tetragonal ScVFe2 (space group P4/mmm); r2SCAN; V_zz(Sc): -1.25 ×10²¹ V/m²; quadrupole asymmetry parameter for scandium: 0.00; Sc NQCC (absolute value): 6.66 MHz; highest NQR transition frequency for Sc: 1.43 MHz; V_zz(V): 0.08 ×10²¹ V/m²; quadrupole asymmetry parameter for vanadium: 0.00
YCu2Sn (space group P63/mmc); r2SCAN; V_zz(Sn): 2.59 ×10²¹ V/m²; quadrupole asymmetry parameter for tin: 0.00
triclinic C19H14FeNO3Re (space group P-1); r2SCAN+rVV10; V_zz(N): -9.64 ×10²¹ V/m²; quadrupole asymmetry parameter for nitrogen: 0.29; N NQCC (absolute value): 4.77 MHz; highest NQR transition frequency for N: 3.92 MHz; V_zz(Re): 10.5 ×10²¹ V/m²; quadrupole asymmetry parameter for rhenium: 0.35
orthorhombic Rb2AgSb (space group Cmcm); r2SCAN+rVV10; V_zz(Rb): -2.33 ×10²¹ V/m²; quadrupole asymmetry parameter for rubidium: 0.33; Rb NQCC (absolute value): 7.53 MHz; highest NQR transition frequency for Rb: 3.83 MHz; V_zz(Ag): -19.0 ×10²¹ V/m²; quadrupole asymmetry parameter for silver: 0.07
NaFeSe2 (space group C2/c); r2SCAN; V_zz(Se): -10.2 ×10²¹ V/m²; quadrupole asymmetry parameter for selenium: 0.50
CaYPd5Ge2 (space group P4/mmm); r2SCAN; V_zz(Ca): 0.51 ×10²¹ V/m²; quadrupole asymmetry parameter for calcium: 0.00; Ca NQCC (absolute value): 0.505 MHz; highest NQR transition frequency for Ca: 0.108 MHz; V_zz(Y): -3.75 ×10²¹ V/m²; quadrupole asymmetry parameter for yttrium: 0.00
orthorhombic HfZr2NiAg2Al3 (space group Amm2); r2SCAN; V_zz(Hf): -12.8 ×10²¹ V/m²; quadrupole asymmetry parameter for hafnium: 0.37; Hf NQCC (absolute value): 1041 MHz; highest NQR transition frequency for Hf: 220 MHz; V_zz(Zr): -5.22 ×10²¹ V/m²; quadrupole asymmetry parameter for zirconium: 0.70
orthorhombic Y4Cu3In (space group Pmm2); r2SCAN; V_zz(In): 13.6 ×10²¹ V/m²; quadrupole asymmetry parameter for indium: 0.02; In NQCC (absolute value): 254 MHz; highest NQR transition frequency for In: 42.3 MHz
tetragonal Y2Ni3PdGe4 (space group P-4m2); r2SCAN; V_zz(Y): 1.78 ×10²¹ V/m²; quadrupole asymmetry parameter for yttrium: 0.01; V_zz(Pd): 0.92 ×10²¹ V/m²; quadrupole asymmetry parameter for palladium: 0.00; Pd NQCC (absolute value): 14.7 MHz; highest NQR transition frequency for Pd: 4.42 MHz
orthorhombic LiRhSnO4 (space group Imma); r2SCAN; V_zz(Sn): -8.63 ×10²¹ V/m²; quadrupole asymmetry parameter for tin: 0.58
monoclinic Rb2PuZrTe4 (space group P2/m); r2SCAN+rVV10; V_zz(Zr): -2.66 ×10²¹ V/m²; quadrupole asymmetry parameter for zirconium: 0.07; Zr NQCC (absolute value): 11.3 MHz; highest NQR transition frequency for Zr: 3.40 MHz
GdMnSbO6 (space group P312); r2SCAN+U; V_zz(O): -8.11 ×10²¹ V/m²; quadrupole asymmetry parameter for oxygen: 0.61; O NQCC (absolute value): 5.02 MHz; highest NQR transition frequency for O: 1.42 MHz